DFT results

CdMnO₂ (space group R-3m, rhombohedral); r2SCAN+U; cell volume (hexagonal axes) 144.5 Å³; number of atoms in the cell 12
YSb₄Te₂ (space group R-3m, rhombohedral); r2SCAN+D4; volume of the unit cell (hexagonal axes) 673.0 Å³; number of atoms in the cell 21
HfTi3O8 (space group C2/m); GGA-PBE; volume of the unit cell 268.1 Å³; number of formula units Z 2
Pb₂SnMgTeS₃ (space group P-1, triclinic); r²SCAN; conventional cell volume (Z = 2) 419.5 Å³
SrBi₂Te₄ (space group R-3m, rhombohedral); LDA; volume of the unit cell (hexagonal axes, Z = 3) 703.5 Å³; volume per atom 33.50 Å³
Hf2OsAl3 (space group P63/mmc); MACE-MPA-0 (machine-learned potential); cell volume V (12 atoms) 201.9 Å³; volume per atom 16.82 Å³
Mg₃ZnGe₄O₁₂ (space group C2, monoclinic); rigid-ion Morse (force field); unit-cell volume 457.6 Å³; number of atoms in the cell 40
CsNiO₂ (space group C2/c, monoclinic); r²SCAN; volume of the conventional unit cell (Z = 4) 322.9 Å³